hexagonal YMn3CoB (yttrium manganese cobalt boride) (P6/mmm) by PBE -> unit-cell volume 158.4 Å³, number of formula units Z 2
Rb3LiCe2Se6 (C2/m) by r2SCAN+rVV10 -> unit cell volume (24 atoms) 736.3 Å³
tetragonal HoAs2O4I (P4/mmm) by r²SCAN -> unit cell volume (Z = 1) 123.9 Å³, volume per atom 15.49 Å³
tetragonal BaPbNb2O6 (barium lead niobium oxide) (P4/mmm) by SevenNet-0 (machine-learned potential) -> cell volume (10 atoms) 140.8 Å³
Zr2VW3Si3 (Amm2) by PET-OMat-S (machine-learned potential) -> volume of the conventional unit cell (18 atoms) 289.2 Å³
Ge4TeSSe6 (P3m1) by rVV10 -> unit cell volume 287.5 Å³, number of formula units Z 1, volume per atom 23.96 Å³
Ba2ZrTiO6 (Fm-3m) by PBEsol -> unit cell volume 540.6 Å³, number of formula units Z 4
Mg3Ge2CN6 (C2/m) by PBEsol (remark: doubtful: it relaxed to a cell whose proportions differ from the given one's by over 8%) -> conventional cell volume (24 atoms) 290.2 Å³
orthorhombic Pd-Au-Sn compound Pd3Au3Sn2 (Pmm2) by PET-OMat-S (machine-learned potential) -> unit cell volume (Z = 1) 142.9 Å³
rhombohedral Tl2Mg2Te3 (thallium magnesium telluride) (R-3m) by r2SCAN+rVV10 -> volume of the conventional unit cell (hexagonal axes) 630.8 Å³, number of formula units Z 3
cubic Pm-Ag-Hg compound Pm2AgHg (Fm-3m) by r2SCAN+rVV10 -> unit cell volume 413.6 Å³, number of atoms in the cell 16
tetragonal K2CoNiF6 (potassium cobalt nickel fluoride) (P4/mmm) by CHGNet 0.3.0 (machine-learned potential) -> conventional cell volume 136.7 Å³, number of formula units Z 1